Computed values

When O1-nickel(IV) oxide in P-3m1, no. 164 is calculated with r²SCAN+U+rVV10, the lattice thermal conductivity along the a axis at 300 K from the Boltzmann transport equation with r2SCAN+U is 416.44 W/mK, the b-axis lattice thermal conductivity κ_l at T = 300 K from Boltzmann transport theory at the r²SCAN+U level is 416.44 W/mK, the phonon thermal conductivity in the c direction at 300 K from the BTE with r2SCAN+U force constants is 5.38 W/mK, the four-phonon scattering fraction for heat-carrying modes at 300 K from the Boltzmann transport equation with r2SCAN+U is 2.7 %, the thermal-conductivity-weighted median phonon mean free path Λ_50 at 300 K (Boltzmann transport, r2SCAN with Hubbard U) is 199.5 nm and the directionally averaged isotopically pure lattice thermal conductivity κ_lat at 300 K from the Boltzmann transport equation with r²SCAN+U is 340.46 W/mK.